crystal, space group, method, crystallographic density Dx [g/cm3], energy above the convex hull of competing phases [meV atom⁻¹], cohesive energy [eV/atom], DOS(EF) [per eV per atom], experimental value
WC-type MoN, P-6m2, DFT-r2SCAN, 9.06, 140, 5.62, 0.53, MoN (hexagonal): density = 9.18 g/cm³ (theoretical density)